DFT results

MgAsPN₄ (Cc) by PBEsol -> unit-cell volume 349.7 Å³, number of atoms in the cell 28
Hf3NbSn2C2 (P3m1) by r²SCAN -> volume of the unit cell (8 atoms) 135.2 Å³
In₂PAs (P3m1) by PBEsol -> cell volume 319.7 Å³, number of formula units Z 3
In₃P₂As (I-4m2) by PBE -> unit-cell volume 329.6 Å³, number of atoms in the cell 12
magnesium beryllium selenide MgBeSe₂ (P3m1) by SevenNet-l3i5 (machine-learned potential) -> unit-cell volume 88.55 Å³, number of atoms in the cell 4
hafnium tantalum silicide Hf₂Ta₃Si₄ (P2₁/c) by PBEsol -> unit cell volume 288.7 Å³, number of formula units Z 2
Ti₅₃AgC₂₇N₂₇ (P1) by r²SCAN -> volume of the unit cell 1064 Å³, number of atoms in the cell 108, volume per atom 9.850 Å³
calcite-type scandium borate by r²SCAN -> unit cell volume (hexagonal axes) 302.3 Å³, number of formula units Z 6
intermetallic RuPtAl₂ (P4/mmm) by optPBE-vdW -> conventional cell volume (Z = 1) 56.10 Å³, volume per atom 14.02 Å³
Sc2AlAs3 (P-6m2) by PBEsol -> cell volume V 118.5 Å³, number of formula units Z 1
silver pyrovanadate (Ag₄V₂O₇) (P-3m1) by PET-MAD-S 1.6 (machine-learned potential) -> volume of the unit cell (13 atoms) 198.9 Å³
TiRuTe (F-43m) by r²SCAN -> unit-cell volume 227.6 Å³, number of formula units Z 4
GaAlSeS (P3m1) by PET-OMat-S+D3(BJ) (machine-learned potential) -> conventional cell volume 91.03 Å³, number of formula units Z 1
La2ZnSi (Fm-3m) by MACE-MPA-0 (machine-learned potential) -> unit cell volume 410.4 Å³, number of formula units Z 4
Mg₃HgS₃Te (Pmm2) by rSCAN -> volume of the unit cell 204.8 Å³, number of formula units Z 1, volume per atom 25.60 Å³
intermetallic Ta₃Nb₂Au (Cmmm) by SevenNet-l3i5 (machine-learned potential) -> unit cell volume 219.0 Å³, number of formula units Z 2
CuP2 (P21/c) by r²SCAN -> cell volume 191.7 Å³, number of atoms in the cell 12
Ge₃Bi₆SbAs₂ (C2/m) by PBEsol -> volume of the conventional unit cell (Z = 2) 642.1 Å³
TiCCl₆F₂ (P-1) by r2SCAN+rVV10 -> unit-cell volume 457.0 Å³, number of formula units Z 2
Ni6PtSb (Fm-3m) by r²SCAN -> volume of the unit cell 393.9 Å³, number of formula units Z 4
magnesium cadmium telluride MgCdTe₂ (R3m) by PBEsol -> unit cell volume (hexagonal axes, 24 atoms) 810.5 Å³
HgCr2S4 (Fd-3m) by PBE -> unit-cell volume (Z = 8) 1105 Å³
barium cadmium sulfide BaCd₂S₃ (Cmmm) by AM05 -> volume of the conventional unit cell 326.7 Å³, number of atoms in the cell 12
NiSi₃P₄ (Cm) by r²SCAN -> unit-cell volume (16 atoms) 280.0 Å³
copper hafnium phosphide Cu₂HfP₂ (C2/m) by r²SCAN -> volume of the conventional unit cell (10 atoms) 152.0 Å³, volume per atom 15.20 Å³
silver indium sulfide (AgInS₂) (R-3m) by MACE-MPA-0 (machine-learned potential) -> volume of the unit cell (hexagonal axes, 12 atoms) 245.4 Å³
C14 CaMg₂ by HSEsol -> unit cell volume 336.6 Å³, number of formula units Z 4
Cd30SnSe22S10 (Cm) by r2SCAN+rVV10 -> cell volume V (126 atoms) 3444 Å³
RuCo8 (I4/mmm) by r²SCAN -> volume of the conventional unit cell 203.6 Å³, number of formula units Z 2
nickel palladium silicide NiPdSi₂ (Pmc2₁) by r2SCAN+rVV10 -> conventional cell volume 105.7 Å³, number of atoms in the cell 8
Ba3Sc4O9 (R-3) by r²SCAN -> cell volume V (hexagonal axes, 48 atoms) 691.2 Å³
Mg₂Zn₂S₃Te (P3m1) by MACE-MPA-0 (machine-learned potential) -> unit cell volume 192.5 Å³, number of formula units Z 1, volume per atom 24.06 Å³